Calculated properties

When Ba vacancy in Li2Ba2SbAs [P-6m2] (in the growth that favours it most) is calculated with r2SCAN+rVV10 with HSE06 band edges (remark: further charges may be stable), the formation energy with Fermi level in mid gap is 1.21 eV.
We ran r2SCAN with HSE06 band edges on Ni<sub>i</sub> in Ta<sub>2</sub>Ni<sub>3</sub>S<sub>8</sub> [#55] (at the defect's most favorable μ limit) (remark: further charges may be stable) and found that its formation energy with Fermi level in mid gap is 0.45 eV.
When As on S's site in Ga2TeS4 [I4/m] (in the growth that favours it most) is calculated with r2SCAN+rVV10 with HSE06 band edges, the formation energy with Fermi level in mid gap is 1.40 eV.
When H<sub>i</sub> in SnNb<sub>2</sub>O<sub>6</sub> [#15] (at the defect's most favorable μ limit) is calculated with r2SCAN with HSE06 band edges, the formation energy with Fermi level in mid gap is 0.77 eV.
When interstitial H in CuZn2GaS4 [I-42m] (in the growth that favours it most) is calculated with r2SCAN with HSE06 band edges, the formation energy with Fermi level in mid gap is 1.98 eV.
When O<sub>i</sub> in CaSi(BO<sub>3</sub>)<sub>2</sub> [#148] (at the defect's most favorable μ limit) is calculated with r2SCAN with HSE06 band edges, the formation energy with Fermi level in mid gap is 2.77 eV.
We ran r2SCAN with HSE06 band edges on V<sub>Hf</sub> in CeHf<sub>3</sub>O<sub>8</sub> [#2] (2i site at (0.23, 0.71, 0.99), under the growth conditions most favorable for the defect) (remark: further charges may be stable) and found that its formation energy with Fermi level in mid gap is 5.06 eV.
When Sn<sub>In</sub> in AgIn<sub>3</sub>P<sub>2</sub>Te<sub>2</sub> [#115] (Wyckoff 1d, x = 0, y = 0, z = 0.5, most favourable chemical potentials for this defect) is calculated with r2SCAN+rVV10 with HSE06 band edges (remark: further charges may be stable), the formation energy with Fermi level in mid gap is 0.46 eV.
We ran r2SCAN with HSE06 band edges on N<sub>O</sub> in akimotoite (MgSiO<sub>3</sub>) [#148] (at the defect's most favorable μ limit) and found that its formation energy with Fermi level in mid gap is 1.87 eV.
When V<sub>H</sub> in C<sub>32</sub>H<sub>28</sub>F<sub>6</sub>N<sub>8</sub>O<sub>4</sub>Zn [#2] (2i, frac. coords. 0.15 0.69 0.35, atomic μ fixed by the host's decomposition phases) is calculated with r2SCAN+rVV10 with HSE06 band edges (remark: further charges may be stable), the formation energy with Fermi level in mid gap is 2.05 eV.
When Sm<sub>Sr</sub> in Sr<sub>3</sub>Te<sub>2</sub>S [#139] (lattice site 4e (0, 0, 0.34), growth environment where the defect forms most readily) is calculated with r2SCAN+rVV10 with HSE06 band edges (remark: further charges may be stable), the formation energy with Fermi level in mid gap is -0.31 eV.
When V<sub>F</sub> in AgSbF<sub>6</sub> [#206] (at the defect's most favorable μ limit) is calculated with r2SCAN with HSE06 band edges, the formation energy with Fermi level in mid gap is 1.40 eV.
We ran r2SCAN with HSE06 band edges on V<sub>S</sub> in AgZn<sub>3</sub>InS<sub>5</sub> [#1] (1a site at x = 0.39, y = 0.02, z = 0.99, growth conditions giving the lowest defect formation energy) (remark: further charges may be stable) and found that its formation energy with Fermi level in mid gap is 1.86 eV.
When V<sub>Rb</sub> in RbBiCr<sub>4</sub>O<sub>14</sub> [#14] (equilibrated with the crystal's decomposition phases) is calculated with r2SCAN with HSE06 band edges (remark: further charges may be stable), the formation energy with Fermi level in mid gap is 0.85 eV.
We ran r2SCAN with HSE06 band edges on Sn<sub>Bi</sub> in Bi<sub>3</sub>Ga<sub>5</sub>O<sub>12</sub> [#230] (at the defect's most favorable μ limit) and found that its formation energy with Fermi level in mid gap is 1.84 eV.
We ran r2SCAN+rVV10 with HSE06 band edges on Nd<sub>Hg</sub> in HgZnSe<sub>2</sub> [#122] (at the defect's most favorable μ limit) and found that its formation energy with Fermi level in mid gap is 1.06 eV.
We ran r2SCAN with HSE06 band edges on Cu<sub>i</sub> in PdSe [#135] (at the defect's most favorable μ limit) and found that its formation energy with Fermi level in mid gap is 0.03 eV.
We ran r2SCAN with HSE06 band edges on K<sub>i</sub> in K<sub>2</sub>HfH<sub>6</sub> [#189] (equilibrated with the crystal's decomposition phases) and found that its formation energy with Fermi level in mid gap is 2.34 eV.
When interstitial H in La2GaN3 [C2/c] (in the growth that favours it most) is calculated with r2SCAN with HSE06 band edges (remark: further charges may be stable), the formation energy with Fermi level in mid gap is 0.59 eV.
When H<sub>i</sub> in Lu<sub>3</sub>Ga<sub>5</sub>O<sub>12</sub> [#230] (at the defect's most favorable μ limit) is calculated with r2SCAN with HSE06 band edges, the formation energy with Fermi level in mid gap is 0.70 eV.
When Se<sub>Cd</sub> in Cd<sub>2</sub>TeSe [#122] (at the defect's most favorable μ limit) is calculated with r2SCAN+rVV10 with HSE06 band edges (remark: further charges may be stable), the formation energy with Fermi level in mid gap is 1.94 eV.
When V<sub>Bi</sub> in BiInO<sub>3</sub> [#62] (at the defect's most favorable μ limit) is calculated with r2SCAN with HSE06 band edges (remark: further charges may be stable; The perfect crystal gains by a distortion that a defect or a carrier set off in another calculation, so it is probably unstable at 0 K, and these numbers are for the undistorted form), the formation energy with Fermi level in mid gap is 0.75 eV.
When V<sub>Sb</sub> in Ga<sub>2</sub>AlSb<sub>3</sub> [#119] (Wyckoff 2c, x = 0, y = 0.5, z = 0.25, in the chemical potential limit that most favors the defect) is calculated with r2SCAN+rVV10 with HSE06 band edges (remark: further charges may be stable), the formation energy with Fermi level in mid gap is 2.54 eV.
We ran r2SCAN+rVV10 with HSE06 band edges on Zn<sub>i</sub> in HgZn<sub>2</sub>Te<sub>3</sub> [#9] (at the defect's most favorable μ limit) (remark: further charges may be stable) and found that its formation energy with Fermi level in mid gap is 2.02 eV.